1. Ag3F5 (C2/m): DFT (r2SCAN) second-order elastic constant C$_{11}$ 112 GPa, second-order elastic constant C$_{12}$ 61.7 GPa, second-order elastic constant C$_{13}$ 55.9 GPa, second-order elastic constant C$_{22}$ 87.5 GPa, second-order elastic constant C$_{23}$ 50.1 GPa, second-order elastic constant C$_{33}$ 77.9 GPa